First-principles data

Compound	Symmetry	Functional	Result
HfZr2TiN4	Pmmm	DFT-PBEsol	lowest optical phonon at the zone centre (negative if imaginary) 119.2 cm⁻¹; mean linear thermal expansion coefficient at 300 K 6.437 10⁻⁶/K; mean Grüneisen parameter at 300 K 1.802; heat capacity at constant pressure at 300 K 158.96 J/(mol K); entropy at 298.15 K 153.68 J/(mol K)
Mn2RhPt5	Pbam	DFT-r2SCAN	energy above hull 10 meV/atom; cohesive energy 5.51 eV/atom; states at Fermi level 0.71 per eV per atom; unenhanced Sommerfeld coefficient 13.36 mJ/(mol K²); density 16.74 g/cm³; formation energy with spin-orbit coupling -0.456 eV/atom